Ca2O16Zr7 (R-3), holes by HSE06 + spin-orbit coupling => S (600 K, doping 1e+18 cm⁻³) 721 μV/K, S (600 K, doping 1e+19 cm⁻³) 523 μV/K, S (600 K, doping 1e+20 cm⁻³) 324 μV/K, S (600 K, doping 1e+21 cm⁻³) 128 μV/K
Br6Pb2Pd (P21/c), electrons by HSE06 + spin-orbit coupling => S (600 K, doping 1e+18 cm⁻³) -718 μV/K, S (600 K, doping 1e+19 cm⁻³) -520 μV/K, S (600 K, doping 1e+20 cm⁻³) -322 μV/K, S (600 K, doping 1e+21 cm⁻³) -124 μV/K
In4IrSr (Pmma), electrons by HSE06 + spin-orbit coupling => S (600 K, doping 1e+18 cm⁻³) 3 μV/K, S (600 K, doping 1e+19 cm⁻³) 3 μV/K, S (600 K, doping 1e+20 cm⁻³) 4 μV/K, S (600 K, doping 1e+21 cm⁻³) 5 μV/K
K2P2S6 (Immm), holes by HSE06 + spin-orbit coupling => S (600 K, doping 1e+18 cm⁻³) 683 μV/K, S (600 K, doping 1e+19 cm⁻³) 485 μV/K, S (600 K, doping 1e+20 cm⁻³) 287 μV/K, S (600 K, doping 1e+21 cm⁻³) 100 μV/K
Li2O4U (Pnma), electrons by r2SCAN + spin-orbit coupling (remark: The undoped crystal's own electrons and holes change the coefficient by 10 μV/K or more up to 10¹⁸ per cm³ at 900 K, and the second set's often at heavier doping and lower temperature too. Those values hang on the gap, and on giving electrons and holes the same relaxation time. r2SCAN usually makes a gap too narrow; The electrons are so heavy that they may hop rather than move in bands, which the calculation assumes) => S (600 K, doping 1e+18 cm⁻³) -849 μV/K, S (600 K, doping 1e+19 cm⁻³) -651 μV/K, S (600 K, doping 1e+20 cm⁻³) -452 μV/K, S (600 K, doping 1e+21 cm⁻³) -251 μV/K
BF4In (Pmn21), electrons by r2SCAN + spin-orbit coupling => S (600 K, doping 1e+18 cm⁻³) -677 μV/K, S (600 K, doping 1e+19 cm⁻³) -480 μV/K, S (600 K, doping 1e+20 cm⁻³) -287 μV/K, S (600 K, doping 1e+21 cm⁻³) -119 μV/K
GeO6Ti2 (P42/mnm), electrons by r2SCAN + spin-orbit coupling => S (600 K, doping 1e+18 cm⁻³) -661 μV/K, S (600 K, doping 1e+19 cm⁻³) -463 μV/K, S (600 K, doping 1e+20 cm⁻³) -269 μV/K, S (600 K, doping 1e+21 cm⁻³) -104 μV/K
ScAlO3 (R-3), electrons by r2SCAN + spin-orbit coupling => S (600 K, doping 1e+18 cm⁻³) -846 μV/K, S (600 K, doping 1e+19 cm⁻³) -648 μV/K, S (600 K, doping 1e+20 cm⁻³) -449 μV/K, S (600 K, doping 1e+21 cm⁻³) -252 μV/K
As4Hf3Pd4 (Pm), holes by r2SCAN + spin-orbit coupling (remark: The undoped crystal's own electrons and holes change the coefficient by 10 μV/K or more up to 10²⁰ per cm³ at 300 K, up to 10²⁰ at 600 K and up to 10²¹ at 900 K, and the second set's often at heavier doping and lower temperature too. Those values, of which some even have their sign reversed, hang on the overlap, and on giving electrons and holes the same relaxation time. r2SCAN can close a real gap. HSE06 gives these bands no gap) => S (600 K, doping 1e+18 cm⁻³) 1 μV/K, S (600 K, doping 1e+19 cm⁻³) 2 μV/K, S (600 K, doping 1e+20 cm⁻³) 13 μV/K, S (600 K, doping 1e+21 cm⁻³) 44 μV/K
As4HfPd4TiZr (Pm), electrons by r2SCAN + spin-orbit coupling (remark: The undoped crystal's own electrons and holes change the coefficient by 10 μV/K or more up to 10²⁰ per cm³ at 300 K, up to 10²¹ at 600 K and up to 10²¹ at 900 K, and the second set's often at heavier doping and lower temperature too. Those values, of which some even have their sign reversed, hang on the overlap, and on giving electrons and holes the same relaxation time. r2SCAN can close a real gap. HSE06 gives these bands no gap) => S (600 K, doping 1e+18 cm⁻³) 14 μV/K, S (600 K, doping 1e+19 cm⁻³) 13 μV/K, S (600 K, doping 1e+20 cm⁻³) 4 μV/K, S (600 K, doping 1e+21 cm⁻³) -47 μV/K
La3PdGa5O14 (P321), electrons by r2SCAN + spin-orbit coupling (remark: The electrons are so heavy that they may hop rather than move in bands, which the calculation assumes) => S (600 K, doping 1e+18 cm⁻³) -793 μV/K, S (600 K, doping 1e+19 cm⁻³) -594 μV/K, S (600 K, doping 1e+20 cm⁻³) -395 μV/K, S (600 K, doping 1e+21 cm⁻³) -194 μV/K
Sr6HfO8 (Fm-3m), electrons by HSE06 + spin-orbit coupling => S (600 K, doping 1e+18 cm⁻³) -496 μV/K, S (600 K, doping 1e+19 cm⁻³) -300 μV/K, S (600 K, doping 1e+20 cm⁻³) -133 μV/K, S (600 K, doping 1e+21 cm⁻³) -82 μV/K
La2O7SrW (P21/c), holes by r2SCAN + spin-orbit coupling (remark: The holes are so heavy that they may hop rather than move in bands, which the calculation assumes) => S (600 K, doping 1e+18 cm⁻³) 785 μV/K, S (600 K, doping 1e+19 cm⁻³) 586 μV/K, S (600 K, doping 1e+20 cm⁻³) 388 μV/K, S (600 K, doping 1e+21 cm⁻³) 192 μV/K
Ba4SSe3 (R-3m), electrons by r2SCAN + spin-orbit coupling => S (600 K, doping 1e+18 cm⁻³) -588 μV/K, S (600 K, doping 1e+19 cm⁻³) -391 μV/K, S (600 K, doping 1e+20 cm⁻³) -201 μV/K, S (600 K, doping 1e+21 cm⁻³) -53 μV/K
SrSi7N10 (Pc), holes by HSE06 + spin-orbit coupling => S (600 K, doping 1e+18 cm⁻³) 722 μV/K, S (600 K, doping 1e+19 cm⁻³) 524 μV/K, S (600 K, doping 1e+20 cm⁻³) 326 μV/K, S (600 K, doping 1e+21 cm⁻³) 138 μV/K
Mg4SSe2Te (P-4m2), electrons by r2SCAN + spin-orbit coupling => S (600 K, doping 1e+18 cm⁻³) -402 μV/K, S (600 K, doping 1e+19 cm⁻³) -213 μV/K, S (600 K, doping 1e+20 cm⁻³) -79 μV/K
Ba3Si6O12N2 (P-3), electrons by r2SCAN + spin-orbit coupling => S (600 K, doping 1e+18 cm⁻³) -499 μV/K, S (600 K, doping 1e+19 cm⁻³) -304 μV/K, S (600 K, doping 1e+20 cm⁻³) -129 μV/K
PtSnSe (Pca21), holes by HSE06 + spin-orbit coupling => S (600 K, doping 1e+18 cm⁻³) 638 μV/K, S (600 K, doping 1e+19 cm⁻³) 457 μV/K, S (600 K, doping 1e+20 cm⁻³) 266 μV/K, S (600 K, doping 1e+21 cm⁻³) 99 μV/K
anti-CdCl2-type Cs2O, electrons by r2SCAN + spin-orbit coupling => S (600 K, doping 1e+18 cm⁻³) -460 μV/K, S (600 K, doping 1e+19 cm⁻³) -266 μV/K, S (600 K, doping 1e+20 cm⁻³) -102 μV/K
Bi4CaS7 (Cm), holes by HSE06 + spin-orbit coupling => S (600 K, doping 1e+18 cm⁻³) 610 μV/K, S (600 K, doping 1e+19 cm⁻³) 416 μV/K, S (600 K, doping 1e+20 cm⁻³) 244 μV/K, S (600 K, doping 1e+21 cm⁻³) 98 μV/K
FOY (P21/c), electrons by r2SCAN + spin-orbit coupling => S (600 K, doping 1e+18 cm⁻³) -513 μV/K, S (600 K, doping 1e+19 cm⁻³) -318 μV/K, S (600 K, doping 1e+20 cm⁻³) -146 μV/K, S (600 K, doping 1e+21 cm⁻³) -80 μV/K
Ba3Mo4O16Sr (P1), electrons by HSE06 + spin-orbit coupling => S (600 K, doping 1e+18 cm⁻³) -730 μV/K, S (600 K, doping 1e+19 cm⁻³) -531 μV/K, S (600 K, doping 1e+20 cm⁻³) -334 μV/K, S (600 K, doping 1e+21 cm⁻³) -147 μV/K
Ca3SnH2 (Cmcm), holes by r2SCAN + spin-orbit coupling (remark: The undoped crystal's own electrons and holes change the coefficient by 10 μV/K or more up to 10¹⁹ per cm³ at 600 K and up to 10²⁰ at 900 K, and the second set's often at heavier doping and lower temperature too. Those values, of which some even have their sign reversed, hang on the gap, and on giving electrons and holes the same relaxation time. r2SCAN usually makes a gap too narrow. HSE06 gives these bands a gap of 0.51 eV) => S (600 K, doping 1e+18 cm⁻³) -14 μV/K, S (600 K, doping 1e+19 cm⁻³) 359 μV/K, S (600 K, doping 1e+20 cm⁻³) 221 μV/K, S (600 K, doping 1e+21 cm⁻³) 117 μV/K
Ti(PO4)F (C2/c), electrons by r2SCAN + spin-orbit coupling => S (600 K, doping 1e+18 cm⁻³) -774 μV/K, S (600 K, doping 1e+19 cm⁻³) -576 μV/K, S (600 K, doping 1e+20 cm⁻³) -378 μV/K, S (600 K, doping 1e+21 cm⁻³) -187 μV/K
wurtzite GaN (P63mc), electrons by HSE06 + spin-orbit coupling => S (600 K, doping 1e+18 cm⁻³) -381 μV/K, S (600 K, doping 1e+19 cm⁻³) -193 μV/K, S (600 K, doping 1e+20 cm⁻³) -61 μV/K
tetragonal O5PTa, electrons by r2SCAN + spin-orbit coupling => S (600 K, doping 1e+18 cm⁻³) -771 μV/K, S (600 K, doping 1e+19 cm⁻³) -573 μV/K, S (600 K, doping 1e+20 cm⁻³) -377 μV/K, S (600 K, doping 1e+21 cm⁻³) -194 μV/K
Cd4S2SeTe (I-42m), electrons by HSE06 + spin-orbit coupling => S (600 K, doping 1e+18 cm⁻³) -331 μV/K, S (600 K, doping 1e+19 cm⁻³) -152 μV/K, S (600 K, doping 1e+20 cm⁻³) -47 μV/K
tetragonal BiBrO (P4/nmm), electrons by HSE06 + spin-orbit coupling => S (600 K, doping 1e+18 cm⁻³) -514 μV/K, S (600 K, doping 1e+19 cm⁻³) -318 μV/K, S (600 K, doping 1e+20 cm⁻³) -146 μV/K, S (600 K, doping 1e+21 cm⁻³) -38 μV/K
O3SrTe (P21/c), electrons by r2SCAN + spin-orbit coupling => S (600 K, doping 1e+18 cm⁻³) -647 μV/K, S (600 K, doping 1e+19 cm⁻³) -449 μV/K, S (600 K, doping 1e+20 cm⁻³) -253 μV/K, S (600 K, doping 1e+21 cm⁻³) -87 μV/K
LiNbO3-type MgO3Sn, electrons by r2SCAN + spin-orbit coupling => S (600 K, doping 1e+18 cm⁻³) -440 μV/K, S (600 K, doping 1e+19 cm⁻³) -247 μV/K, S (600 K, doping 1e+20 cm⁻³) -90 μV/K
augelite (Al2H3O7P), electrons by HSE06 + spin-orbit coupling => S (600 K, doping 1e+18 cm⁻³) -490 μV/K, S (600 K, doping 1e+19 cm⁻³) -294 μV/K, S (600 K, doping 1e+20 cm⁻³) -121 μV/K
AlBa2Te4 (P21/m), electrons by HSE06 + spin-orbit coupling => S (600 K, doping 1e+18 cm⁻³) 1 μV/K, S (600 K, doping 1e+19 cm⁻³) 1 μV/K, S (600 K, doping 1e+20 cm⁻³) 0 μV/K, S (600 K, doping 1e+21 cm⁻³) 4 μV/K